First-principles data

r²SCAN+U predicts that Ni5O6 in C2/m has a convex hull distance ΔE_hull of 55 meV per atom and a volumetric mass density of 6.12 g cm⁻³.
r²SCAN+rVV10 gives Nb3IBr7 in P3m1 a convex hull distance ΔE_hull of 10 meV per atom, a cohesion energy of 3.98 eV per atom, a volumetric mass density of 5.25 g cm⁻³ and a ΔEf with SOC of -1.050 eV per atom.
r²SCAN+rVV10 predicts that PdGa2Br8 in C2/m has a convex hull distance ΔE_hull of 1 meV per atom, a cohesion energy of 2.80 eV per atom and a volumetric mass density of 4.31 g cm⁻³.
DFT (r2SCAN) gives Cs2Sr(TeO3)2 in R-3m a convex hull distance ΔE_hull of 8 meV per atom, a cohesion energy of 4.08 eV per atom, a volumetric mass density of 4.80 g cm⁻³ and a ΔEf with SOC of -1.822 eV per atom.
r²SCAN+rVV10 predicts that C5H3N3O2 in P21/c has a convex hull distance ΔE_hull of 173 meV per atom, a cohesion energy of 5.36 eV per atom and a volumetric mass density of 1.76 g cm⁻³.
DFT (r2SCAN) predicts that FrTa(AsO4)2 in C2/m has a convex hull distance ΔE_hull of 0.0 meV per atom, a volumetric mass density of 5.12 g cm⁻³ and a ΔEf with SOC of -1.998 eV per atom.
r²SCAN+U predicts that FeGeO3 in C2/c has a convex hull distance ΔE_hull of 39 meV per atom and a volumetric mass density of 4.74 g cm⁻³.
r²SCAN+rVV10 gives RbAg5Cl8 in P-1 a convex hull distance ΔE_hull of 40 meV per atom, a cohesion energy of 2.81 eV per atom and a volumetric mass density of 4.55 g cm⁻³.
DFT (r2SCAN) gives NaAs in P21/c a convex hull distance ΔE_hull of 0.0 meV per atom, a cohesion energy of 2.49 eV per atom and a volumetric mass density of 3.47 g cm⁻³.
r²SCAN+rVV10 predicts that Rb3K4AgBr8 in C2/m has a convex hull distance ΔE_hull of 44 meV per atom, a cohesion energy of 3.07 eV per atom and a volumetric mass density of 3.42 g cm⁻³.
DFT (r2SCAN) predicts that Na2CuP4O12 in C2/c has a convex hull distance ΔE_hull of 0.0 meV per atom, a cohesion energy of 5.03 eV per atom and a volumetric mass density of 2.91 g cm⁻³.
r²SCAN+U predicts that AgCu6VMo5O24 in P1 has a convex hull distance ΔE_hull of 12 meV per atom and a volumetric mass density of 4.50 g cm⁻³.